When Mo3TiC3 (Pm-3m, no. 221) is calculated with DFT (r2SCAN), the net moment is 0.00 μB per atom.
We ran DFT (r2SCAN) on Fe4SrP12 skutterudite and found that its net moment is 0.09 μB per atom.
When In2GeS5 (Pmmn) is calculated with r²SCAN+rVV10, the net moment is 0.00 μB per atom.
When AlPt7Ca2As3 (I-4m2, no. 119) is calculated with DFT (r2SCAN), the net moment is 0.00 μB per atom.
When PdCrMo2N (P4/mmm, no. 123) is calculated with DFT (LDA), the net moment is 0.00 μB per atom.
We ran DFT (r2SCAN) on Cu3CaGe4O12 (Im-3, no. 204) and found that its net moment is 0.15 μB per atom.
When Y2Mn12GaGe11 (P6mm) is calculated with DFT (r2SCAN), the net moment is 0.03 μB per atom.
When Cr2Ba2TlF11 (I4/mmm, no. 139) is calculated with r²SCAN+U, the net moment is 0.00 μB per atom.